DFT results

Calculations on TaNb3V4Al4 (Pmm2) (+0.5% biaxial strain in the (001) plane) with DFT (PBEsol) yield a lowest Γ-point phonon frequency excluding acoustic modes (imaginary reported as negative) of 82.50 cm-1.
With PET-OMat-S (machine-learned potential), we obtain for L12 Ni3Co a lowest Γ-point phonon frequency excluding acoustic modes (imaginary reported as negative) of 202.3 cm-1.
With DFT (r2SCAN), we obtain for CuAgHgSnSe2Te2 (C2, #5) a lowest Γ-point phonon frequency excluding acoustic modes (imaginary reported as negative) of 20.90 cm-1.
Calculations on NbRu4Al3 (Pmmm, #47) with DFT (PBEsol) yield a lowest Γ-point phonon frequency excluding acoustic modes (imaginary reported as negative) of 105.4 cm-1, a total EPC strength λ of 0.278 and an electron mean free path λ (300 K) of 9.247 nm.
With DFT (r2SCAN), we obtain for Ga3In2Bi5 (I-4m2) a lowest Γ-point phonon frequency excluding acoustic modes (imaginary reported as negative) of 26.10 cm-1.
With DFT (r2SCAN), we obtain for BaMg2P2 (I4/mmm, #139) a lowest Γ-point phonon frequency excluding acoustic modes (imaginary reported as negative) of 56.08 cm-1, an average κ_L at room temperature of 4.057 W m-1 K-1, a κ_L perpendicular to c at room temperature of 5.170 W m-1 K-1, a κ_L along the c axis at room temperature of 1.830 W m-1 K-1 and a lattice thermal conductivity (κ_xx + κ_yy + κ_zz)/3 at room temperature with one isotope per element of 4.164 W m-1 K-1.
Calculations on Pt2AuAl (P4/mmm, #123) with optB88-vdW yield a lowest Γ-point phonon frequency excluding acoustic modes (imaginary reported as negative) of 87.55 cm-1.
Calculations on Ba3HfZr2O9 (P-3m1, #164) (+3.38% shear, axes [0001] and [11-20]) with DFT (r2SCAN) yield a lowest Γ-point phonon frequency excluding acoustic modes (imaginary reported as negative) of 85.93 cm-1.
Calculations on gray Se (+1.5% [1-100] uniaxial strain, lateral dimensions fixed) with rVV10 (remark: doubtful: it relaxed to a cell whose proportions differ from the given one's by over 8%) yield a lowest Γ-point phonon frequency excluding acoustic modes (imaginary reported as negative) of 110.5 cm-1.
With hybrid DFT (HSE06), we obtain for ZnLa2 (Cmcm, #63) a lowest Γ-point phonon frequency excluding acoustic modes (imaginary reported as negative) of 32.54 cm-1.
With MACE-MPA-0 (machine-learned potential), we obtain for NaYRuH6 (F-43m, #216) a lowest Γ-point phonon frequency excluding acoustic modes (imaginary reported as negative) of 158.0 cm-1.
Calculations on ZnPSe2S (P-1) with rVV10 yield a lowest Γ-point phonon frequency excluding acoustic modes (imaginary reported as negative) of 30.68 cm-1.
Calculations on ordered Rb0.5K1.5NaAs (P3m1, #156) (-3% [11-20] uniaxial strain, lateral dimensions fixed) with DFT (PBEsol) yield a lowest Γ-point phonon frequency excluding acoustic modes (imaginary reported as negative) of 49.95 cm-1.
With DFT (r2SCAN), we obtain for K2YO6I (Fm-3m, #225) a lowest Γ-point phonon frequency excluding acoustic modes (imaginary reported as negative) of 107.0 cm-1.
With SG4, we obtain for Sc2PtPd (Fm-3m) a lowest Γ-point phonon frequency excluding acoustic modes (imaginary reported as negative) of 71.87 cm-1.
With hybrid DFT (HSE06), we obtain for TiPt6Pd (P4/mmm, #123) (biaxially strained by +1% in the (001) plane) a lowest Γ-point phonon frequency excluding acoustic modes (imaginary reported as negative) of 87.79 cm-1.